DFT results

Task: estimate the r2SCAN shifted to the HSE06 gap result for TcBa2F8 (space group C2/m).
Answer: long-wavelength refractive index 1.52, high-frequency relative permittivity 2.31, optical constant n at 589 nm 1.53, long-wavelength birefringence 0.041, double refraction for 589 nm light 0.043 and Vd 65

Q: What does HSE give for AlScCO (space group R-3m)?
A: The calculated direct gap Eg^dir is 2.42 eV.

Q: What does r2SCAN with HSE06 band edges give for cobalt substituting for scandium (CoSc) in thortveitite (scandium disilicate) (in the growth that favours it most)?
A: The formation energy (charge -2, Fermi level at VBM) is 9.94 eV.

Q: What does HSE give for S vacancy in AgZnPS4 (space group Pna21) (site 4a at 0.17 0.95 0.85) (remark: further charges may be stable)?
A: The transition level ε(2+/+) measured from the VBM is 0.60 eV, the transition level ε(2+/+) measured down from the CBM is 2.80 eV, the transition level ε(+/0) measured from the VBM is 0.79 eV and the transition level ε(+/0) measured down from the CBM is 2.60 eV.

Task: estimate the r²SCAN result for PtZnTeO6 (space group P42nm).
Answer: r.m.s. amplitude of thermal vibration of Zn along the c-axis at T = 298 K 0.058 angstrom, r.m.s. amplitude of thermal vibration of Zn transverse to the c-axis at T = 298 K 0.075 angstrom, r.m.s. amplitude of thermal vibration of Pt along the c-axis at T = 298 K 0.044 angstrom, r.m.s. amplitude of thermal vibration of Pt transverse to the c-axis at T = 298 K 0.048 angstrom, r.m.s. amplitude of thermal vibration of Te along the c-axis at T = 298 K 0.045 angstrom and r.m.s. amplitude of thermal vibration of Te transverse to the c-axis at T = 298 K 0.051 angstrom

Task: estimate the r²SCAN result for CuFeHf2 (space group Fm-3m).
Answer: modulus of the Hf atomic spin moment with SO coupling 0.28 μB, modulus of the Fe atomic spin moment with SO coupling 1.54 μB and net spin magnetic moment including spin–orbit interaction 0.35 μB per formula unit

Task: estimate the r2SCAN+rVV10 result for amorphous 66.3HfO2·12.4La2O3·21.3TiO2 (remark: a learned potential made the glass).
Answer: ρ 7.66 g cm⁻³

Task: estimate the r²SCAN result for YNi2Au3 (space group P-3m1).
Answer: calculated band gap 0.00 eV